Computed values

rhombohedral YGd3O6 (R-3) / r²SCAN / hole mass (in the ab plane): 8.1 m_e / hole mass (along c): 28 m_e
trigonal CSi3 (P3m1) / PET-MAD-S 1.6 (machine-learned potential) / lowest optical phonon at the zone centre (negative if imaginary): 78.20 cm⁻¹
orthorhombic AuYAs2 (Cmce) / r²SCAN / interband ε2 (3 eV): 16 / interband ε2 (5 eV): 8.6
tetragonal Mo2CeSi2C (P4/mmm) / r²SCAN / net moment: 0.00 μB per atom
cubic Fe4VSc (F-43m) / r²SCAN / mean Bader charge (Sc): 1.48 e / mean Bader charge (V): 0.72 e / mean Bader charge (Fe): -0.55 e
C6H11Cl2N3O10 (P-1) / r2SCAN+rVV10 / electron density of states mass: 13 m_e / effective density of conduction states at 300 K: 1.2e+21 per cm³ / distance to the next conduction band: 0.03 eV / hole density of states mass: 21 m_e / effective density of valence states at 300 K: 2.4e+21 per cm³ / distance to the next valence band: 0.00 eV
monoclinic InMg2AgSe4 (Cm), (3 1 -1) face / r2SCAN+rVV10 / surface energy: 0.55 J/m²
amorphous C70Si30 at 2.154 g/cm³ / r2SCAN+rVV10 (remark: a learned potential made the glass) / pressure: -1.9 GPa